crystal	space group	theory	TDDFT principal electron energy-loss peak position [eV]
IrRu6W	P-6m2	time-dependent r2SCAN	30.3